Compound	Symmetry	Functional	Remark	Result
BaLaMn2S5	P4/mmm, no. 123	PBEsol+SOC	-	DOS within ~0.2 eV of E_F 0.347 states/eV per atom; maximum spin magnetic moment on a single atom 3.692 Bohr magnetons; maximum magnitude of the site-projected orbital moment 0.003 Bohr magnetons
La4NiIr3	Pmm2	r²SCAN	-	average partial charge on lanthanum by Bader partitioning 1.36 e; average partial charge on nickel by Bader partitioning -0.87 e; average partial charge on iridium by Bader partitioning -1.53 e
GaHfF5	C2/c	HSE	-	ion-clamped dielectric constant 2.45; RI 1.56; Δn 0.030; reflectivity below the band gap 0.048; electronic dipole polarizability 9.46 Å³ per formula unit
Al2V	I4/mmm, no. 139	GGA-PBEsol	not the ground state	calculated E_gap 0.00 eV